Calculated properties

At the DFT (r2SCAN) level, NiRh2Pt6 (space group C2/m) shows an energy above the ground-state hull of 24 meV per atom, a cohesive energy E_c of 5.55 eV/atom, a density of states at the Fermi energy of 1.08 per eV per atom, a bare linear specific-heat coefficient γ_b of 22.95 mJ/(mol K²), a density of 18.04 g/cm³ and a spin-orbit-corrected formation energy per atom of -0.033 eV/atom.
At the DFT (r2SCAN) level, Ba2IrAu (space group P21/m) shows an energy above the ground-state hull of 37 meV per atom, a cohesive energy E_c of 4.17 eV/atom, a density of states at the Fermi energy of 0.72 per eV per atom, a bare linear specific-heat coefficient γ_b of 6.76 mJ/(mol K²), a density of 8.46 g/cm³ and a spin-orbit-corrected formation energy per atom of -0.506 eV/atom.